Calculated properties

compound & symmetry & theory & result \\
\hline
orthorhombic C₄Ni₁₃Sc₄ & #65 & r2SCAN meta-GGA & nearest neighbours (C–C) 1.35 Å; nearest neighbours (Ni–C) 1.83 Å; nearest neighbours (Ni–Ni) 2.35 Å; nearest neighbours (Sc–Ni) 2.55 Å \\
trigonal AlCoFe & #156 & r2SCAN meta-GGA & nearest neighbours (Fe–Co) 2.44 Å; nearest neighbours (Co–Al) 2.45 Å; nearest neighbours (Fe–Al) 2.46 Å \\
monoclinic AlBiO₃ & #14 & r2SCAN meta-GGA & nearest neighbours (Al–O) 1.80 Å; nearest neighbours (Bi–O) 2.17 Å \\
Li3YSe3 & R-3 & r2SCAN meta-GGA & nearest neighbours (Li–Se) 2.54 Å; nearest neighbours (Y–Se) 2.86 Å \\